Task: estimate the HSE06 hybrid DFT result for an iridium atom occupying a zirconium site in non-crystalline ZrO2 (remark: this method missed its lab check; a learned potential made the glass; only 2 of 6 sites gave a value).
Answer: standard deviation over sites of the vertical level above valence band (charge -1 to -2) 0.10 eV

Task: estimate the HSE06 hybrid DFT result for Br on O's site in amorphous Si2N2O (remark: this method missed its lab check in oxides; a learned potential made the glass).
Answer: standard deviation over sites of the vertical level above valence band (charge 0 to +1) 0.79 eV and standard deviation over sites of the vertical level above valence band (charge 0 to -1) 0.77 eV

Task: estimate the HSE06 hybrid DFT result for the oxygen self-interstitial in non-crystalline ZrSiO4 (remark: this method missed its lab check; a learned potential made the glass).
Answer: standard deviation over sites of the vertical level above valence band (charge +1 to 0) 0.39 eV and standard deviation over sites of the vertical level above valence band (charge -1 to -2) 0.50 eV

Q: What does HSE06 hybrid DFT give for a ruthenium atom occupying an aluminum site in non-crystalline Al2HfO5 (remark: this method missed its lab check; a learned potential made the glass)?
A: The standard deviation over sites of the vertical level above valence band (charge +3 to +2) is 0.65 eV, the standard deviation over sites of the vertical level above valence band (charge +2 to +1) is 0.38 eV, the standard deviation over sites of the vertical level above valence band (charge +1 to +2) is 0.45 eV, the standard deviation over sites of the vertical level above valence band (charge +1 to 0) is 0.57 eV, the standard deviation over sites of the vertical level above valence band (charge 0 to +1) is 0.52 eV and the standard deviation over sites of the vertical level above valence band (charge 0 to -1) is 0.56 eV.

Q: What does HSE06 hybrid DFT give for a manganese atom occupying an indium site in non-crystalline In2O3 (remark: this method missed its lab check; a learned potential made the glass; only 2 of 6 sites gave a value)?
A: The standard deviation over sites of the vertical level above valence band (charge +1 to +2) is 0.24 eV.

Task: estimate the HSE06 hybrid DFT result for a silver atom occupying a niobium site in non-crystalline Nb2O5 (remark: this method missed its lab check; a learned potential made the glass).
Answer: standard deviation over sites of the vertical level above valence band (charge 0 to -1) 0.16 eV, standard deviation over sites of the vertical level above valence band (charge -1 to 0) 0.16 eV, standard deviation over sites of the vertical level above valence band (charge -1 to -2) 0.48 eV, standard deviation over sites of the vertical level above valence band (charge -3 to -2) 0.10 eV, standard deviation over sites of the vertical level above valence band (charge -3 to -4) 0.10 eV and standard deviation over sites of the vertical level above valence band (charge -4 to -3) 0.20 eV

Q: What does HSE06 hybrid DFT give for a silicon atom occupying an oxygen site in non-crystalline Zr2Al2O7 (remark: this method missed its lab check; a learned potential made the glass)?
A: The standard deviation over sites of the vertical level above valence band (charge +1 to +2) is 0.50 eV, the standard deviation over sites of the vertical level above valence band (charge +1 to 0) is 0.26 eV, the standard deviation over sites of the vertical level above valence band (charge 0 to +1) is 0.55 eV, the standard deviation over sites of the vertical level above valence band (charge -1 to 0) is 1.00 eV and the standard deviation over sites of the vertical level above valence band (charge -2 to -1) is 0.68 eV.

Q: What does HSE06 hybrid DFT give for electrons trapped by the film itself in non-crystalline La2O3 (remark: this method missed its lab check; a learned potential made the glass)?
A: The standard deviation over sites of the vertical level above valence band (charge -1 to 0) is 0.12 eV and the standard deviation over sites of the vertical level above valence band (charge -2 to -1) is 0.11 eV.

Q: What does HSE06 hybrid DFT give for a zirconium atom occupying a lanthanum site in non-crystalline La2Si2O7 (remark: this method missed its lab check; a learned potential made the glass)?
A: The standard deviation over sites of the vertical level above valence band (charge 0 to +1) is 0.62 eV.

Q: What does HSE06 hybrid DFT give for interstitial Co in amorphous AlN (remark: this method missed its lab check in oxides; a learned potential made the glass)?
A: The standard deviation over sites of the vertical level above valence band (charge +3 to +2) is 0.31 eV, the standard deviation over sites of the vertical level above valence band (charge +2 to +1) is 0.50 eV, the standard deviation over sites of the vertical level above valence band (charge +1 to +2) is 0.33 eV and the standard deviation over sites of the vertical level above valence band (charge 0 to +1) is 0.39 eV.

Task: estimate the HSE06 hybrid DFT result for an osmium atom occupying a hafnium site in non-crystalline HfO2 (remark: this method missed its lab check; a learned potential made the glass).
Answer: standard deviation over sites of the vertical level above valence band (charge -1 to -2) 0.14 eV and standard deviation over sites of the vertical level above valence band (charge -2 to -1) 0.34 eV

Task: estimate the HSE06 hybrid DFT result for a nitrogen vacancy in non-crystalline Hf2Si2N2O5 (remark: this method missed its lab check in oxides; a learned potential made the glass; only 2 of 6 sites gave a value).
Answer: standard deviation over sites of the vertical level above valence band (charge +1 to 0) 0.12 eV

Task: estimate the HSE06 hybrid DFT result for a titanium atom occupying a silicon site in non-crystalline Si4N2O5 (remark: this method missed its lab check in oxides; a learned potential made the glass; HSE06 spreads holes too much in silica).
Answer: standard deviation over sites of the vertical level above valence band (charge 0 to -1) 0.56 eV, standard deviation over sites of the vertical level above valence band (charge -1 to 0) 0.73 eV and standard deviation over sites of the vertical level above valence band (charge -2 to -1) 1.13 eV

Q: What does HSE06 hybrid DFT give for Ce on W's site in amorphous WO3 (remark: this method missed its lab check; a learned potential made the glass; only 2 of 6 sites gave a value)?
A: The standard deviation over sites of the vertical level above valence band (charge -1 to 0) is 0.29 eV.

Task: estimate the HSE06 hybrid DFT result for Yb on Y's site in amorphous Y2O3 (remark: this method missed its lab check; a learned potential made the glass; often inside a band).
Answer: standard deviation over sites of the vertical level above valence band (charge 0 to -1) 0.19 eV

Q: What does HSE06 hybrid DFT give for a tellurium atom occupying an indium site in non-crystalline InGaZnO4 (remark: this method missed its lab check; a learned potential made the glass; often inside a band)?
A: The standard deviation over sites of the vertical level above valence band (charge +2 to +3) is 0.47 eV and the standard deviation over sites of the vertical level above valence band (charge +1 to +2) is 0.20 eV.